crystal	space group	system	functional	remark	result	lab value
CaFe2O4-type strontium scandate	-	interstitial O (O$_\text{i}$), in the growth that favours it most	r2SCAN with HSE06 band edges	further charges may be stable	E$_{form}$ (E$_{F}$ at midgap) 2.25 eV	-
FePS	Pmn21	-	r²SCAN	-	shear modulus of elasticity 131 GPa; elastic modulus 303 GPa; Poisson coefficient 0.16; density 4.89 g/cm^3; hydrostatic bulk modulus 143 GPa; A$_{U}$ 0.60	FePS (arsenopyrite type, P21/c): density 4.84 g/cm³ (298 K, X-ray density)
Bi$_{2}$Sn$_{3}$Be$_{7}$	P-3m1	no spin	r2SCAN+rVV10	-	ΔE$_{f}$ 0.17 eV per atom	-
SnSe5	C2/m	sheet, 4 layers	HSE06+D3	-	surface ionization potential 6.06 eV	-
Pb$_{4}$SSe$_{3}$	C2/m	-	r²SCAN	-	a-axis lattice constant 14.37 Å; b 4.332 Å; c lattice constant 7.503 Å; density 7.927 g/cm^3; avg. NN distance r$_{NN}$ 3.038 Å; lattice angle β of the conventional cell 100.0 °	-
K2SnO3	Pnma	-	r2SCAN+rVV10	-	phonon thermal conductivity κ$_{ph}$ in the direction where it is highest, from the Boltzmann equation with r2SCAN at 300 K 2.48 W/mK	-
InIrCoZr	F-43m	(100) slab, terminated by CoIr over ZrIn and, on the other side, terminated by ZrIn over CoIr	r²SCAN	-	γ$_{avg}$ 2.31 J/m^2; average isotropic surface stress (positive = tensile) 2.5 N/m	-
Y6CuBi2	P-62m	-	r2SCAN+rVV10	-	ΔE$_{f}$ -0.59 eV per atom	-
Al$_{2}$Ba$_{3}$N$_{4}$	Pnna	(001) slab, terminated by 3 Ba over 2 N, from the bulk band edges	HSE06	The ionisation energy lies outside the usual range, so it may be wrong	surface electron affinity (EA) -0.91 eV	-
NiAgSe$_{3}$	C2/m	-	r²SCAN	-	shear modulus of elasticity 24.0 GPa; elastic modulus 64.8 GPa; Poisson coefficient 0.35; density 6.61 g/cm^3; hydrostatic bulk modulus 69.9 GPa; A$_{U}$ 0.65	-
ZnSr$_{3}$O	Pm-3m	-	rMS-RPBEl	-	ΔE$_{f}$ -0.98 eV per atom	-
Mo2STe3	C2/m	sheet, 2 layers	rVV10	-	energy of cleavage 0.49 J/m^2	-
monoclinic aluminum niobate	-	(001) slab, terminated by O over AlO, from the bulk band edges	r²SCAN	-	surface ionization potential 7.22 eV	-
diiron silicide	P-3m1	+1% biaxial strain in the (0001) plane	PBEsol+DMFT	-	largest paramagnetic-state d-shell local moment at long times 2.313 μB; largest unscreened (instantaneous) d-shell local moment 2.581 μB	-
UCs$_{4}$S$_{5}$	I4	-	r2SCAN shifted to the HSE06 gap with spin–orbit coupling	-	refractive index n (λ → ∞) 2.05; high-frequency dielectric constant 4.20; index of refraction n for 589 nm light 2.33; long-wavelength refractive-index anisotropy 0.128; birefringence (λ = 589 nm) 0.259; threshold energy for direct absorption of 1 per micrometer 2.13 eV	-
Al$_{3}$Zn$_{2}$Ca	P6/mmm	-	r²SCAN	-	C$_{abs}$/V of a small sphere in water (400–700 nm) 11 μm²/μm³; C$_{abs}$/V of a small sphere in water (700–1350 nm) 3.9 μm²/μm³	-